{"compound": "V4Bi3EuO16", "space_group": "P-4m2", "system": "Mössbauer signal from 151Eu nuclei", "method": "r2SCAN meta-GGA", "isomer shift (IS) at the Eu site relative to EuF3 [mm/s]": 1.2}
{"compound": "Mo2AgEuO8", "space_group": "I-4", "system": "Mössbauer signal from 151Eu nuclei", "method": "r2SCAN meta-GGA", "isomer shift (IS) at the Eu site relative to EuF3 [mm/s]": -0.5}
{"compound": "K3EuSi3O10H2", "space_group": "Pnma", "system": "Mössbauer signal from 151Eu nuclei", "method": "r2SCAN meta-GGA", "isomer shift (IS) at the Eu site relative to EuF3 [mm/s]": 2.3}